## Ag1 Al3 Ti1 [No. 156]
PET-MAD-S 1.6 (machine-learned potential) results
lowest optical-branch frequency at the BZ center (negative for an imaginary mode): 136.6 cm-1

## RuPt [Pmma], on the lattice of FePt
AM05+SOC results
near-Fermi-level density of states (DOS, window half-width ≈ 0.4 eV): 1.368 states/eV per atom

## Bi2 Hg1 Sn1 [No. 225], substitutional Al on the Sn site (Al_{Sn}), on 1 of 8 sublattice sites
DFT-PBEsol results
remark: doubtful
energy of substitution: 0.18 eV

## ordered CdS0.4Se0.4Te0.2 [No. 12]
DFT (r2SCAN) results
remark: doubtful: it includes the strain energy of another functional's geometry
E_form: -0.61 eV atom⁻¹

## La1 Sn1 Te1 [No. 129]
r2SCAN+rVV10 results
nearest-neighbour Sn–Sn distance: 3.09 Å
minimum lanthanum–tellurium bond distance d_min: 3.21 Å

## Sr3Pd2O6 [C2/c], at 300 K
DFT (r2SCAN) results
κL,a: 5.5 W/m-K
κL,b: 3.8 W/m-K
lattice thermal conductivity along the c axis: 5.8 W/m-K

## Co2 O3 Sr1 [No. 65], [001]–[010] shear strain: +3.38%
DFT-PBEsol results
remark: doubtful
maximum local spin moment: 1.162 μB

## Hf4NbN4 [I4/m], at 5 GPa
r2SCAN-L results
calculated bandgap energy: 0.00 eV

## Al1 Te3 Y4 [No. 65]
r2SCAN+rVV10 results
Bader partial charge averaged over Y sites: 1.60 e
Bader partial charge averaged over Al sites: -1.94 e
Bader partial charge averaged over Te sites: -1.49 e

## zinc thiogallate [No. 111], Zn on the Ga site (Zn_{Ga})
r2SCAN with HSE06 band edges results
remark: further charges may be stable
ZPL position for electron capture by a center of charge 0: 2.45 eV
Franck–Condon shift for electron capture at charge 0: 0.43 eV
⟨ħω⟩ (e⁻ capture, initial q = 0): 26 meV
lower-bound estimate of the Huang–Rhys parameter S for electron trapping in charge state 0: 17.0
classical barrier for nonradiative electron capture in the 0 charge state: 2.35 eV
emission peak energy for radiative electron capture in charge state 0: 2.02 eV

## C3 Sn4 Y10 [No. 139]
DFT (r2SCAN) results
Bader partial charge averaged over Y sites: 1.61 e
Bader partial charge averaged over Sn sites: -2.25 e
Bader partial charge averaged over C sites: -2.36 e

## Ge3 Y5 [No. 193], dilute Pd solute
DFT (r2SCAN) results
remark: it replaces Ge
ΔH_soln (at solute saturation): 0.57 eV
volume change of the host lattice: 0.7 Å³ per solute atom

## Cs1 Li3 S5 Y2 [No. 63]
DFT (r2SCAN) results
electron DOS effective mass: 1.3 m_0
effective conduction band density of states (300 K): 3.9e+19 cm^-3
energy difference between the first and second conduction bands: 0.00 eV
effective mass (holes): 1.1 m_0
hole density-of-states effective mass: 1.7 m_0
Nv at room temperature: 5.4e+19 cm^-3

## barysilite Pb8MnSi6O21
r2SCAN+U results
energy above the convex hull: 0.0 meV/atom
ρ_calc: 6.85 g/cm3
formation energy per atom including spin-orbit coupling: -2.265 eV atom⁻¹
expt.: density = 6.84 g/cm³ (barysilite, calculated from X-ray cell)

## Fe2 Ni5 V1 [No. 42]
DFT (r2SCAN) results
E_form: -0.08 eV atom⁻¹

## C12H22BN [No. 4]
r2SCAN+rVV10 results
average Bader volume of C: 7.9 Å³
average Bader volume of H: 7.1 Å³
average Bader volume of B: 3.0 Å³
average Bader volume of N: 8.2 Å³

## Zr2PtRuSi2 [Pmn21]
DFT (r2SCAN) results
Debye temperature ΘD from the average sound velocity: 447.0 K

## ordered Ba2.5Sr1.5Pt [No. 72]
DFT (r2SCAN) results
energy above the convex hull: 36 meV/atom
energy of cohesion: 3.13 eV atom⁻¹
ρ_calc: 4.38 g/cm3
formation energy per atom including spin-orbit coupling: -0.406 eV atom⁻¹

## Sr2SbI [R-3m], temperature: 900, bands: hse06, carriers: electrons, doping: 19
AMSET without the carriers' screening of phonons (r2SCAN's bands fitted to HSE06's, with spin-orbit coupling) results
n-type Seebeck coefficient S (10¹⁹ cm⁻³, 900 K, AMSET): -443 uV/K
AMSET power factor at 900 K and optimal electron doping: 13.4 μW/(cm K²)
(S²σ)_max along the best-performing axis (n-type, T = 900 K, AMSET): 14.0 μW/(cm K²)
n-type power factor anisotropy at 900 K (AMSET, best-axis peak over worst-axis value at the same doping): 1.1
peak n-type ZT at 900 K with an assumed lattice thermal conductivity: 0.69

## Ga8 Mg2 Zn3 [No. 12]
DFT (r2SCAN) results
Re(ε) at 633 nm: -17
imaginary dielectric function ε2(633 nm): 45

## Fe2IrAl [F-43m]
DFT (r2SCAN) results
net spin moment: 1.38 μB/atom

## Ca8H2As4O [I4/mmm]
r2SCAN shifted to the HSE06 gap results
refractive index at 589 nm (E ⊥ c): 3.14
RI at 589 nm (along c): 2.95

## Al2 O5 V1 [No. 63]
r2SCAN+U+rVV10 results
remark: the magnetic order is undecided
largest site-resolved magnetic moment: 0.78 μB
volume magnetization μ0M: 0.15 T
magnetic energy difference ΔE = E_other − EFM (lowest-energy other order): 1 meV per magnetic atom

## Ge4 Ir1 Ni3 [No. 6]
DFT (r2SCAN) results
remark: metallic, and in good metals electrons carry most of the heat
B/G: 2.15
vl: 5.14 km/s
vt: 2.75 km/s
Debye sound velocity vD: 3.08 km/s
Debye temperature (ΘD): 381 K
glass limit of κ_lat: 1.0 W/m-K